Simulation summary

| formula | symmetry | functional | magnetic moment per formula unit [μB] |
|---|---|---|---|
| In7AlAs8S32 | I-4 | HSEsol | 0.00 |
| orthorhombic CuMg<sub>14</sub>FeO<sub>16</sub> | Pmmm | r²SCAN+U | 3.62 |